Calculated properties

When A15 V3Sb is calculated with PBEsol, the unit cell volume is 116.1 Å³ and the number of atoms in the cell is 8.
When FeNbS2Te2 (P-6m2) is calculated with LDA (remark: doubtful), the unit cell volume is 115.5 Å³ and the number of atoms in the cell is 6.
We ran r²SCAN on Y2Nb4Zn3C3 (C2/c) and found that its unit cell volume is 758.4 Å³, its number of atoms in the cell is 48 and its volume per atom is 15.80 Å³.
When monoclinic Zr3CoSi3 (C2/m) is calculated with r²SCAN, the unit cell volume is 461.2 Å³ and the number of formula units Z is 4.